Calculated properties

| formula | space group | experiment | method | remark | heat of formation [eV atom⁻¹] |
|---|---|---|---|---|---|
| Ga3MoZr | C2/m | - | DFT (PBEsol) | - | -0.42 |
| Mg14CoBi | P-6m2 | - | r2SCAN meta-GGA | - | 0.05 |
| PtRuU4 | P1 | - | r2SCAN meta-GGA | - | -0.37 |
| BaAl2 | Imma | - | r2SCAN meta-GGA | - | -0.29 |
| In3Pt2Sc3 | Cmcm | - | r2SCAN meta-GGA | - | -0.80 |
| hexagonal zinc metatitanate | - | formation enthalpy -309.1 kcal/mol, or -2.681 eV/atom (298 K) | DFT-LDA | - | -2.74 |
| UW7Sb16O48 | P1 | - | r2SCANh | - | -1.85 |
| Cd2Fe3Ga | P4/mmm | - | HSE06 hybrid DFT | doubtful: it includes the strain energy of another functional's geometry | 0.18 |
| brucite magnesium dihydroxide | P-3m1 | formation enthalpy -924.66 kJ/mol (brucite, 298.15 K) | DFT (PBEsol) | - | -1.80 |
| Au4CaPd2 | I4/mmm | - | r2SCAN meta-GGA | - | -0.46 |
| (C6H6O2)(C10H2N4) | P-1 | - | r2SCAN+rVV10 | - | 0.04 |
| aluminum monotelluride | R3m | - | HSE06+D3 | - | -0.39 |
| Ga2Ni6Pr3 | Im-3m | - | r2SCAN meta-GGA | - | -0.40 |
| Ra4SbBr4 | C2/m | - | r2SCAN+rVV10 | - | -1.91 |
| NiSn3Sr2 | Fmmm | - | r2SCAN meta-GGA | - | -0.54 |
| Cl2FPu | R3m | - | r2SCAN+rVV10 | - | -3.04 |